According to r2SCAN+rVV10, HgZnGeSe₄ (space group P4̄2c, tetragonal) has a net magnetic moment of 0.00 μB/formula unit.
According to GGA-PBEsol, MnNi₃Zn₄ (space group P4/mmm, tetragonal) (remark: another spin order may be lower) has a net magnetic moment of 2.82 μB/formula unit.
According to r²SCAN, CaPbTi₂O₆ (space group R3, rhombohedral) has a net magnetic moment of 0.00 μB/formula unit.
According to r²SCAN, Sr₁₈La₂MgRu₉O₄₀ (space group C2/m, monoclinic) has a net magnetic moment of 18.00 μB/formula unit.
According to HSE, AlSiS (space group R-3m) has a net magnetic moment of 0.00 μB/formula unit.
At the revTPSS level, Fe7Al (space group Fm-3m) shows a net magnetic moment of 17.70 μB/formula unit.
According to r²SCAN, BaAl₂GeS₆ (space group P1, triclinic) has a net magnetic moment of 0.00 μB/formula unit.
According to GGA-PBEsol, MnFe₄Pd₄Ni (space group P4mm, tetragonal) (remark: another spin order may be lower) has a net magnetic moment of 16.97 μB/formula unit.
At the r2SCAN+U level, Cs₄CdNi₃F₁₂ (space group R3̄m, rhombohedral) shows a net magnetic moment of 0.00 μB/formula unit.
According to r²SCAN, KNaAl₂O₄ (space group I4̄, tetragonal) has a net magnetic moment of 0.00 μB/formula unit.
At the r²SCAN level, Ta₉Ir₂Cu (space group P3̄c1, trigonal) shows a net magnetic moment of 0.00 μB/formula unit.
According to HSE, Pt₇Sn₃Se₁₂ (space group P3m1, trigonal) has a net magnetic moment of 0.00 μB/formula unit.
At the r²SCAN level, YScNb₁₈V₁₈C₃₈ (space group R3̄, rhombohedral) (remark: the magnetic order is undecided) shows a net magnetic moment of 0.00 μB/formula unit.
According to r2SCAN+rVV10, LiBa2AgO4 (space group I4/mmm) has a net magnetic moment of 0.00 μB/formula unit.
According to LDA, CrAg8 (space group I4/mmm) has a net magnetic moment of 4.32 μB/formula unit.
According to r²SCAN, MnAl2B6 (space group R-3m) (remark: other calculations of this phase find no net moment) has a net magnetic moment of 3.44 μB/formula unit.
At the r2SCAN+rVV10 level, CsCeS₂ (space group R3̄m, rhombohedral) (remark: the magnetic order is undecided) shows a net magnetic moment of 1.0 μB/formula unit.
At the r²SCAN level, YV₅Co₃ (space group Pmm2, orthorhombic) (remark: the magnetic order is undecided) shows a net magnetic moment of 0.93 μB/formula unit.
According to r²SCAN, Ti11Ge4N18 (space group C2/m) has a net magnetic moment of 0.00 μB/formula unit.
According to r²SCAN, TiMnSi₂ (space group P2₁, monoclinic) (remark: another spin order may be lower) has a net magnetic moment of 1.09 μB/formula unit.
According to vdW-DF3-opt2, CsAuCd₂ (space group R3m, rhombohedral) has a net magnetic moment of 0.00 μB/formula unit.
According to r²SCAN, TlGe₂PTe₄ (space group R3m, rhombohedral) has a net magnetic moment of 0.00 μB/formula unit.
According to r²SCAN, LaCoIr (space group C2/m) has a net magnetic moment of 0.00 μB/formula unit.
According to r²SCAN, Ba₂Sr₆Pt (space group Fm3̄m, cubic) has a net magnetic moment of 0.39 μB/formula unit.